DFT results

At the rev-vdW-DF2 level, AsGeNi6 (P4/mmm) shows a cell volume V of 90.57 Å³, a number of atoms in the cell of 8 and a volume per atom of 11.32 Å³.

At the DFT-HSE06 level, AsNa2Pb4Rb2Sb3 (Cm) shows a cell volume V of 859.3 Å³ and a number of formula units Z of 2.

According to DFT-PBEsol, Al4B2O (Cm) has a cell volume V (28 atoms) of 422.4 Å³.

At the rVV10 level, C18H4F4N4S4 (P-1) shows a cell volume V of 406.9 Å³ and a number of atoms in the cell of 34.

At the GFN1-xTB (tight binding) level, ordered In0.125Ga0.375Al0.5P0.75As0.25 (Pm) shows a cell volume V of 358.9 Å³ and a number of atoms in the cell of 16.

According to DFT-PBEsol, TaH (tantalum monohydride) (Cccm) has a cell volume V (Z = 4) of 80.30 Å³.

According to PET-OMat-S (machine-learned potential), BaBi2CaLi2 (P-3m1) has a cell volume V of 179.2 Å³ and a number of formula units Z of 1.

At the DFT-PBEsol level, cubic potassium trifluoromanganate shows a cell volume V of 72.19 Å³, a number of atoms in the cell of 5 and a volume per atom of 14.44 Å³.

According to MEAM (force field), Cr2Mn (Cmcm) has a cell volume V of 146.5 Å³, a number of atoms in the cell of 12 and a volume per atom of 12.21 Å³.

At the r2SCAN+rVV10 level, hexagonal vanadium disilicide shows a cell volume V (9 atoms) of 112.0 Å³.

According to DFT-r2SCAN, AuCaGe2 (Cmcm) has a cell volume V of 342.2 Å³ and a number of atoms in the cell of 16.

According to HSE06+D3, CaOBr (C2/m) has a cell volume V (Z = 4) of 264.3 Å³.

According to rev-vdW-DF2, Hf2Se6Sn (P-31m) has a cell volume V (9 atoms) of 229.8 Å³.

At the DFT-PBE level, ordered Na0.25Li0.75Cl (Pm-3m) shows a cell volume V of 151.0 Å³ and a number of atoms in the cell of 8.

According to BLYP, Cl6NaSbSr (P312) has a cell volume V of 276.8 Å³ and a number of atoms in the cell of 9.

At the DFT-r2SCAN level, Hg7MnO2 (C2/m) shows a cell volume V of 819.6 Å³ and a number of atoms in the cell of 40.